Calculated properties

According to r2SCAN, IrSbTe (P2₁/c, no. 14) has an electric field gradient (EFG) V_zz at antimony nuclei of 34.1 ×10²¹ V/m², a quadrupole asymmetry parameter for antimony of 0.10, a size of the Sb NMR quadrupolar coupling C_Q of 448 MHz, a highest ν_NQR(Sb) of 134 MHz, an electric field gradient (EFG) V_zz at tellurium nuclei of -12.1 ×10²¹ V/m² and a quadrupole asymmetry parameter for tellurium of 0.60.
According to r2SCAN+rVV10, a Cu₂WS₄(001)/Cu₃NbSe₄(100) stack has a closest atomic contact across the interface of 2.30 angstrom.
At the r2SCAN level, amorphous Sn75Zn11Ge9In5 oxide (remark: a learned potential made the glass) shows a DC dielectric constant of 13.772.
At the r2SCAN+rVV10 level, PtIrS₄ (C2/m, no. 12) shows a per-atom electron population of the occupied Pt(5d) states of 8.2, a centre of gravity of the occupied Pt 5d states with respect to the Fermi energy of -4.23 eV, a per-atom electron population of the occupied Ir(5d) states of 7.5, a centre of gravity of the occupied Ir 5d states with respect to the Fermi energy of -2.93 eV, a per-atom electron population of the occupied S(3p) states of 4.3 and a centre of gravity of the occupied S 3p states with respect to the Fermi energy of -3.87 eV.
According to r2SCAN, Ba₂Pt₅Au₅ (Pmmm, no. 47) has a d_NN(Pt–Au) of 2.76 angstrom, a minimum Au–Au interatomic distance of 2.82 angstrom and a d_NN(Ba–Au) of 3.20 angstrom.
According to MACE-MPA-0+D3(BJ) (machine-learned potential), Mg₂Ge₂PBiAs₂ (C2, no. 5) has an average volume per atom of 25.5 A^3/atom.
At the HSE06 level, Al on Mg's site in Cu2MgSiS4 (I-42m) (remark: further charges may be stable) shows a donor level (+/0) above E_v of 2.39 eV, a donor ionization energy (+/0) of 0.59 eV, an acceptor ionization energy (0/−) of 2.80 eV and an acceptor level (0/−) below E_c of 0.18 eV.
At the r2SCAN level, the (101) face of Ni₄Ir₃ (I4/mmm, no. 139) (top layer Ni, then Ir, Ni, Ir, Ni and Ir) shows an isotropic surface stress f (tensile positive) of 2.0 N/m.
According to r2SCAN, Sr₃Cu₂In₃ (C2/m, no. 12) has a heat of formation of -0.38 eV atom⁻¹.
At the r2SCAN+rVV10 level, InV₄Te₈ (F4̄3m, no. 216) shows a magnitude of the Te spin magnetic moment with spin-orbit coupling of 0.14 μ_B and a net spin moment with SOC of 7.09 μB per formula unit.
At the HSE06+SOC level, LaMg₃Bi₃ (R3̄, no. 148) shows an intrinsic σ/τ along the a axis at 300 K of 0.00045 ×10¹⁸ per Ω m s, an intrinsic σ/τ along the a axis at 600 K of 0.12 ×10¹⁸ per Ω m s, an intrinsic σ/τ along the a axis at 900 K of 0.91 ×10¹⁸ per Ω m s, an intrinsic σ/τ along c at 300 K of 0.00047 ×10¹⁸ per Ω m s, an intrinsic σ/τ along c at 600 K of 0.11 ×10¹⁸ per Ω m s and an intrinsic σ/τ along c at 900 K of 0.82 ×10¹⁸ per Ω m s.
According to r2SCAN with HSE06 band edges, a crystalline MoNb/amorphous ZrO₂ stack (remark: a learned potential made the glass; doubtful) has a p-type barrier height of 4.002 eV.
At the r2SCAN level, the (101̄1) face of Ba₅Al₅Sn (P6̄m2, no. 187) (top layer BaAl, then 2 Ba and, on the other side, top layer BaAl, then Ba) shows an average surface energy of 0.64 J/m² and an azimuthally averaged mean surface stress (tensile > 0) of 0.3 N/m.
At the r2SCAN level, Sc₄CoZn₃ (P4/mmm, no. 123) shows a shear modulus G of 53.1 GPa, a modulus of elasticity of 132 GPa, a Poisson ratio (ν) of 0.24, a density ρ of 5.08 g cm⁻³, a hydrostatic bulk modulus of 85.7 GPa and an elastic anisotropy index Aᵁ of 0.73.
According to HSE06+SOC, electrons in the conduction band of cobalt sulfarsenide (CoAsS) (P2₁3, no. 198) has a S at carrier concentration 1e+18 cm⁻³ and T = 900 K of -814 μV K⁻¹, a S at carrier concentration 1e+19 cm⁻³ and T = 900 K of -616 μV K⁻¹, a S at carrier concentration 1e+20 cm⁻³ and T = 900 K of -418 μV K⁻¹ and a S at carrier concentration 1e+21 cm⁻³ and T = 900 K of -226 μV K⁻¹.
At the r2SCAN level, Ba₂SrNbO₆ (P2₁/c, no. 14) shows a per-atom electron population of the occupied Ba(5p) states of 5.9, a centre of gravity of the occupied Ba 5p states with respect to the Fermi energy of -10.55 eV, a per-atom electron population of the occupied Nb(4d) states of 2.5, a centre of gravity of the occupied Nb 4d states with respect to the Fermi energy of -2.98 eV, a per-atom electron population of the occupied O(2p) states of 5.1 and a centre of gravity of the occupied O 2p states with respect to the Fermi energy of -1.49 eV.